TlFeBr3 (Pnma)
functional: r2SCAN+U+rVV10
magnetic moment: 0.00 μB per formula unit

MnV2 (I41/amd)
functional: DFT (PBEsol)
remark: another spin order may be lower
total spin moment: 1.52 μB/formula unit

MnRhNiAl (Pmmm)
functional: rMS-RPBEl
remark: another spin order may be lower
net magnetic moment: 4.55 μB per formula unit

CsSmO2 (R-3m)
functional: r2SCAN meta-GGA
remark: another spin order may be lower
magnetic moment per formula unit: 5.0 μB